First-principles data

[HSE06+SOC] Mg9Si5 (P63/m): intrinsic Seebeck coefficient at 900 K with DOS scattering = 32 uV/K
[r2SCAN+U] Rb3K3PuBr8 (R-3m): V_zz(Rb) = -1.71 ×10²¹ V/m², asymmetry parameter of the electric field gradient at Rb = 0.70, magnitude of the Rb quadrupole coupling constant = 5.53 MHz, highest pure quadrupole resonance frequency of rubidium = 2.98 MHz, V_zz(K) = 0.59 ×10²¹ V/m², asymmetry parameter of the electric field gradient at K = 0.53
[r2SCAN+U] orthorhombic Mg2MnO4 (No. 65): avg. on-site spring constant k of Mg = 179 N/m, avg. on-site spring constant k of Mn = 507 N/m, avg. on-site spring constant k of O = 232 N/m
[r2SCAN+SOC] tetragonal Zr2PdSb3 (No. 115): atomic volume = 22.5 Å^3/atom
[r2SCAN+U] rhombohedral In2AlMoO6 (No. 146), evaluated at temperature T = 300 K: median mean free path (MFP) of heat-conducting phonons = 110 nm, v_median of heat-carrying phonons = 3.6 km/s, median lifetime of the phonons responsible for heat conduction = 24 ps
[r2SCAN+U+rVV10] trigonal Ni10O9(OH)2 (No. 164): atomic volume = 8.7 Å^3/atom
[r2SCAN+rVV10] triclinic ZnInGaTe2S2 (No. 1): distance to the convex hull = 61 meV/atom, energy of cohesion = 3.27 eV/atom, calculated density = 4.98 g/cm^3, formation enthalpy with spin-orbit coupling = -0.618 eV/atom
[HSE06] trigonal LaPtTaO6 (No. 149): calculated lowest direct bandgap = 4.03 eV
[r2SCAN+rVV10] monoclinic PbSe2 (110) (No. 12), terminated by Se over Pb, from the bulk band edges: surface IP = 5.26 eV
[LDA] AgInSn3 (C2/m) (remark: doubtful: it includes the strain energy of another functional's geometry): enthalpy of formation = 0.12 eV/atom
[r2SCAN] orthorhombic RbAgAu4 (No. 65): minimum eigenvalue of the electron-phonon resistivity tensor ρ_e-ph at 300 K = 7.87 μΩ·cm, maximum-to-minimum directional resistivity ratio = 3.58, r2SCAN electron-phonon resistivity at 77 K in the Ziman approximation = 3.05 μΩ·cm, temperature coefficient of resistivity (TCR) due to electron-phonon scattering at 300 K, calculated with r2SCAN = 0.339 % per K, Drude momentum relaxation time at T = 300 K calculated with r²SCAN = 13.4 fs, r2SCAN plasma frequency = 5.26 eV
[r2SCAN+rVV10] Rb2AgSbS4 (P21/c): band-gap shift per unit pressure = 34.3 meV/GPa, calculated band-gap deformation potential dE_g/d ln V = -0.85 eV, calculated volume deformation potential of the minimum direct band gap = -0.85 eV, modulus of hydrostatic compression = 24.8 GPa
[r2SCAN+U] monoclinic CaMn(PO4)2 (No. 12): maximum local spin magnetic moment μ_spin within a sphere = 2.55 μ_B
[r2SCAN+rVV10, with HSE06's ε∞] Mg4MnS5 (I-4): maximum zone-center phonon frequency with LO-TO splitting = 425 cm^-1
[HSE06] rhombohedral Hf2Cr3Mn (No. 166), +1.2% strain applied along the [11-20] axis: softest optical mode frequency at q = 0 (negative if unstable) = 159.7 cm^-1
[r2SCAN] monoclinic Mg2Ir2Zn3 (No. 12): CIELAB lightness = 78, a* (CIELAB colour) = -3, colour coordinate b* = 7, C* (CIELAB color) = 8
[r2SCAN+rVV10 with HSE06 band edges] Fddd Sc2Se3(001)/Fm-3m KBr(100) heterostructure: valence band offset ΔE_v (positive if lower in KBr) = 2.09 eV, conduction band offset ΔE_c (positive if lower in KBr) = -2.18 eV
[r2SCAN] CaMgF4 (C2/c): bulk modulus K = 85 GPa
[r2SCAN] NiSi2 (Fm-3m): bulk resistivity at room temperature = 11.5 μΩ·cm [measured: resistivity 50 μΩ cm (approximate value, silicide formed at 750 C)]
[r2SCAN] tetragonal ScPdPt2 (No. 123): magnitude of the Pd quadrupole coupling constant = 83.1 MHz, highest pure quadrupole resonance frequency of palladium = 24.9 MHz
[r2SCAN] trigonal KAgGeF6 (No. 149): V_zz(Ge) = 0.36 ×10²¹ V/m², asymmetry parameter of the electric field gradient at Ge = 0.00, magnitude of the Ge quadrupole coupling constant = 1.70 MHz, highest pure quadrupole resonance frequency of germanium = 0.283 MHz, V_zz(F) = 12.9 ×10²¹ V/m², asymmetry parameter of the electric field gradient at F = 0.29
[r2SCAN] rhombohedral Ca3GeN3 (No. 148): frequency of the highest polar LO mode = 681 cm^-1
[r2SCAN] rhombohedral Al4C3 (No. 166): enthalpy of formation = -0.22 eV/atom [measured: formation enthalpy -209 kJ/mol (298 K)]
[LDA] Cs2Cu2HfSe4 (C2) (remark: doubtful: it includes the strain energy of another functional's geometry): energy measured from that of the C222 ordering with an unlike-pair fraction of 100% = 149.7 meV/atom
[r2SCAN+SOC] YP7 (P21/c), holes (remark: The undoped crystal's own electrons and holes change the coefficient by 10 μV/K or more up to 10¹⁸ per cm³ at 600 K and up to 10¹⁹ at 900 K, and the second set's often at heavier doping and lower temperature too. Those values, of which some even have their sign reversed, hang on the gap, and on giving electrons and holes the same relaxation time. r2SCAN usually makes a gap too narrow. HSE06 gives these bands a gap of 1.14 eV): peak thermoelectric power factor per relaxation time at 300 K = 13 ×10¹⁰ W/(m K² s), peak thermoelectric power factor per relaxation time at 600 K = 22 ×10¹⁰ W/(m K² s), peak thermoelectric power factor per relaxation time at 900 K = 27 ×10¹⁰ W/(m K² s)
[r2SCAN] cubic BaAg7F12 (No. 204): bare plasma frequency ω_pl = 1.40 eV, Fermi velocity v_F (rms) = 1.55 ×10⁵ m/s, ρλ = 42.4 ×10⁻¹⁶ Ω m², transport spin polarisation = -100 %
[r2SCAN+rVV10] monoclinic Ta2PtSe2S4 (No. 12): elastic constant C11 = 41.3 GPa, elastic constant C12 = 12.3 GPa, elastic constant C13 = 22.2 GPa, elastic constant C22 = 179 GPa, elastic constant C23 = 28.3 GPa, elastic constant C33 = 171 GPa
[r2SCAN+U+rVV10] orthorhombic TlFeBr4 (No. 52): mean atoms-in-molecules (AIM) basin volume for Tl = 30.8 Å³, mean atoms-in-molecules (AIM) basin volume for Fe = 12.2 Å³, mean atoms-in-molecules (AIM) basin volume for Br = 38.1 Å³
[PBEsol] ZrNiB4 (Cmmm): atomic volume = 8.7 Å^3/atom
[r2SCAN] HfPN3 (C2/c), at 300 K: phonon frequency below which 50% of the heat is carried for a grain size of 100 nm = 112 cm^-1, phonon frequency below which 90% of the heat is carried for a grain size of 100 nm = 412 cm^-1
[vdW-DF3-opt1] La2ZnO2 (I4/mmm): average DOS within approximately ±0.2 eV of the Fermi level = 0.543 states/eV per atom
[r2SCAN+rVV10] HgNO2 (P21/c): distance to the convex hull = 147 meV/atom, energy of cohesion = 3.04 eV/atom, calculated density = 6.38 g/cm^3, formation enthalpy with spin-orbit coupling = -0.227 eV/atom